Calculated properties

Task: estimate the PBEsol result for Sn2Ir2LaCa (space group No. 99).
Answer: electronic DOS in a window of about ±0.4 eV centered on the Fermi energy 0.542 states/eV per atom and maximum zone-centre phonon frequency ω_max of the modelled cell 205.1 cm⁻¹

Task: estimate the LDA result for Fe3GaSi2 (space group P6/mmm) (-0.8% biaxial strain in the (0001) plane).
Answer: electronic DOS in a window of about ±0.4 eV centered on the Fermi energy 0.566 states/eV per atom and max. atomic spin moment ms 1.450 μ_B

Q: What does HSE06 give for YC2 (yttrium dicarbide) (space group No. 69)?
A: The electronic DOS in a window of about ±0.4 eV centered on the Fermi energy is 0.226 states/eV per atom.

Task: estimate the optB88-vdW result for substitutional Si on the Sb site (Si_Sb) (site 1 of 3) in AuNi3Sr2Sb4 (space group No. 21) (1 in 12).
Answer: electronic DOS in a window of about ±0.4 eV centered on the Fermi energy 0.509 states/eV per atom